Simulation summary

Within r2SCAN+rVV10, PtGeS [P213] is found to have a magnetization M of 0.0 μB per atom.

Within r2SCAN, the (20-1) surface of La4Al2O9 [P21/c] is found to have a specific surface energy of 1.1 J m⁻².